Calculated properties

r2SCAN predicts that the (112) facet of LaIr₂GaSi (space group P4/nmm, no. 129) (outermost layer Si, subsurface Ir) has an E_surf of 1.40 J/m2.

r2SCAN gives BaAu₂Ge (space group I-4m2, no. 119) an elastic shear modulus of 16.5 GPa, a modulus of elasticity of 45.3 GPa, a Poisson ratio of 0.37, a mass density of 9.35 g/cm^3, an inverse volume compressibility of 59.5 GPa and a universal elastic anisotropy index of 2.4.